DFT results

r2SCAN shifted to the HSE06 gap + SOC gives FrBi4F13 [I-4] a static refractive index n(0) of 1.76, an ion-clamped dielectric constant of 3.11, a n(589 nm) of 1.79, a birefringence Δn at long wavelengths of 0.007, a birefringence at a wavelength of 589 nm of 0.006 and an Abbe number of 37.

r2SCAN predicts that PtNi3Y4 [Pmm2] has a ρλ product along the least favorable axis of 31.0 ×10⁻¹⁶ Ω m².

r2SCAN predicts that Ba2AuGe3 [P-6m2] has a density of states at the Fermi level of 0.78 per eV per atom.

PBE0 gives the complex formed by a H interstitial and Hf-site Sr (H_i–Sr_Hf) in HfZrO4 (HZO) [Pc] (modeled as an ordered alloy) (remark: the host may rearrange around Sr_Hf–H_i(+1)) a (+1/-1) level relative to the valence band maximum of 1.48 eV.

r2SCAN gives Ti3Ge2 [P4/mbm] a bulk modulus of 139 GPa.

HSE06 predicts that AgSb7Te16F48 [P1] has a computed minimum direct band gap of 1.01 eV.

r2SCANh predicts that SrGeO3 (strontium germanate) [Pm-3m] (remark: of the electrons alone, at long wavelengths) has a refractive index (RI) of 2.00 and a refractive index anisotropy (Δn) of 0.000.

r2SCAN+rVV10 predicts that HgSnBi2 [R-3m] has an ωp of 8.29 eV, an RMS Fermi velocity of 12.3 ×10⁵ m/s, a product of resistivity and mean free path of 9.23 ×10⁻¹⁶ Ω m², a smallest principal plasma frequency of 8.07 eV, a largest principal value of ωp of 8.72 eV and a resistivity–mean free path product along the best axis of 8.55 ×10⁻¹⁶ Ω m².

r2SCAN + SOC gives Co2CrGe [P4/mmm] a Co orbital moment for magnetization along the a axis of 0.019 μ_B.

r2SCAN predicts that HgNi2Co [P4/mmm] (at the lattice parameters of CoNi2Zn) has an elastic constant C12 of 233.9 GPa, an elastic constant C13 of 297.1 GPa, an elastic constant C33 of 393.4 GPa, an elastic constant C44 of 130.1 GPa, a maximum atom-resolved spin moment of 1.928 μ_B and a VRH Poisson's ratio of 0.362.

PBEsol gives a slab cut parallel to the (100) plane of In2Hf5 (~13 Å thick ({211} of the parent cubic lattice), outermost Hf replaced by Zr) an avg. NN distance rNN of 3.000 angstrom, a thickness between the outermost atoms of 11.34 angstrom and a distance from a substituted site to the nearest host atom in the film of 2.934 angstrom.

r2SCAN+rVV10 predicts that amorphous Sn60In20W20 oxide (remark: a learned potential made the glass; this method failed its lab check; its conductivities tend to be low) has a thermal conductivity at 100 K from Allen-Feldman theory of 0.383 W/(m K), a thermal conductivity at 150 K from Allen-Feldman theory of 0.508 W/(m K), a thermal conductivity at 200 K from Allen-Feldman theory of 0.595 W/(m K), a thermal conductivity at 250 K from Allen-Feldman theory of 0.656 W/(m K), a thermal conductivity at 400 K from Allen-Feldman theory of 0.754 W/(m K) and a thermal conductivity at 500 K from Allen-Feldman theory of 0.785 W/(m K).

r2SCAN gives Ag2Zn2F7 [Fd-3m] an ε1 at 633 nm of 2.1 and a dielectric loss factor ε″ at 633 nm wavelength of 0.70.

r2SCAN+rVV10 with HSE06 band edges predicts that S-site N (N_S) in AgLaSrSe2S [Cmcm] (at the chemical potential limit most favorable to the defect) (remark: further charges may be stable) has a formation energy ΔEf with the Fermi level at the center of the bandgap of 3.57 eV.

r2SCAN gives AlAg6Sr12 [Im-3] a 4d orbital population per Ag atom (occupied states) of 9.9, a silver 4d band centre (filled states only, Fermi level at zero) of -5.07 eV, a 3p orbital population per Al atom (occupied states) of 3.6 and an aluminum 3p band centre (filled states only, Fermi level at zero) of -0.74 eV.

HSE06 gives Ga2TeSe2 [P1] a length of lattice vector a of 6.909 angstrom, a cell length b of 6.942 angstrom, a unit-cell edge length c of 6.945 angstrom, a density ρ of 5.081 g/cm³ and an avg. NN distance rNN of 2.432 angstrom.